compound  functional  remark  barrier height for holes going from MoSe2 to MoSeS [eV]
vertical MoSeS/MoSe2 heterostructure of monolayers  r2SCAN+rVV10 with HSE06 band edges  this method failed a lab check: barrier for holes  0.640